{"compound": "Cd2Sn4SeS5", "space_group": "Amm2", "method": "r2SCAN+rVV10", "cell volume V [Å³]": 568.6, "number of formula units Z": 2}
{"compound": "SiO2", "space_group": "C2/m", "method": "DFT (PBEsol)", "volume of the unit cell [Å³]": 148.0, "number of atoms in the cell": 18}
{"compound": "NbSSe", "space_group": "P-3m1", "method": "PBE+D3(BJ)", "unit cell volume (Z = 2) [Å³]": 119.7, "volume per atom [Å³]": 19.96}
{"compound": "YAg2", "space_group": "I4/mmm", "method": "SevenNet-0 (machine-learned potential)", "cell volume V (Z = 2) [Å³]": 131.6}
{"compound": "Rb2MnF6", "space_group": "Fm-3m", "method": "DFT (PBE)", "conventional cell volume (Z = 4) [Å³]": 663.1, "volume per atom [Å³]": 18.42}
{"compound": "ZrSiC2", "space_group": "P3m1", "method": "SevenNet-0 (machine-learned potential)", "cell volume V [Å³]": 159.9, "number of atoms in the cell": 12, "volume per atom [Å³]": 13.33}
{"compound": "LiAgZn2", "space_group": "Fm-3m", "method": "WC", "unit cell volume (Z = 4) [Å³]": 232.8}
{"compound": "Gd2PoS2", "space_group": "P-3m1", "method": "r2SCAN+rVV10", "unit cell volume (Z = 1) [Å³]": 138.4, "volume per atom [Å³]": 27.68}